Calculated properties

| Compound | Method | E_bind [meV Å⁻²] | Interface spacing [angstrom] | Interlayer dipole step [eV] |
|---|---|---|---|---|
| TiNBr/PtSe2 bilayer | r²SCAN+rVV10 | 12.0 | 3.48 | -0.0623 |